Computed values

Q: What does r²SCAN give for a (01-12)-oriented Hf3NbC4 surface in No. 166 (terminated by half a layer of C over half a layer of Hf, half a layer of C and HfNb)?
A: The tensile surface stress averaged over directions is 0.2 N/m.